Simulation summary

crystal	symmetry	theory	result
Ti₃Ir₂Sn₃	P6̄2m	DFT-r2SCAN	plasma frequency ωp 3.23 eV; Fermi velocity vF (rms) 3.49 ×10⁵ m/s; interconnect figure of merit ρλ 19.2 ×10⁻¹⁶ Ω m²; lowest plasma frequency ωp 2.60 eV; maximum plasma energy ħω_p 3.50 eV; resistivity–mean free path product along the best axis 18.1 ×10⁻¹⁶ Ω m²
RbCrP2Se7	C2	r2SCAN+rVV10 shifted to the HSE06 gap	n∞ 2.53; clamped-ion dielectric permittivity ε(∞) 6.39; refractive index at 589 nm 2.82; Δn (long-wavelength limit) 0.230; double refraction for 589 nm light 0.381; direct absorption onset at α = 1 μm⁻¹ 2.47 eV